Simulation summary

crystal  symmetry  method  result
HfFe3As4  P-3m1  r²SCAN+rVV10  volume of the conventional unit cell 129.7 Å³; number of atoms in the cell 8
tetragonal zircon bismuth orthovanadate  -  PET-OMAD-S (machine-learned potential)  volume of the conventional unit cell (24 atoms) 341.1 Å³
trirutile iron(III) tellurate  -  r²SCAN+U  volume of the conventional unit cell 194.6 Å³; number of formula units Z 2
PbRu2O6  P-31m, no. 162  GAM  volume of the conventional unit cell (9 atoms) 126.9 Å³